DFT results

r2SCAN+U predicts that VGaCsF6 in P312 has a field gradient Vzz (F) of 7.75 ×10²¹ V/m² and a field gradient's asymmetry (F) of 0.68.